Simulation summary

* Pt(111)/anti-anatase-type Mo₂N(101): r²SCAN+rVV10 (remark: this method failed its lab check) work of separation W_sep 3.68 J/m², interfacial work of adhesion (bounded above by 2γ of the metal) 3.68 J/m², angle of contact 41 °